DFT results

At the r²SCAN level, RbLuZnF₆ in F4̄3m shows a unit cell volume (36 atoms) of 581.0 Å³ and a volume per atom of 16.14 Å³.
According to r²SCAN, TlAgTe in F4̄3m has a unit cell volume of 350.6 Å³ and a number of atoms in the cell of 12.
At the RPBE level, Tl₂TeI₆ in P2₁/c (remark: it relaxed far from the starting structure) shows a unit cell volume (18 atoms) of 1028 Å³.
At the PET-OMat-S (machine-learned potential) level, SrSnO₃ in R3̄c shows a unit cell volume (hexagonal axes) of 413.9 Å³, a number of atoms in the cell of 30 and a volume per atom of 13.80 Å³.